Calculated properties

Ti7Be4PbSr6BaO26 [Cm] / at 0 K, r2SCAN / largest component of the clamped Pockels tensor 47.73 pm/V / maximum ratio of clamped n³r to the dielectric constant in the field direction 8.81 pm/V / maximum clamped electro-optic figure of merit n³r 544.0 pm/V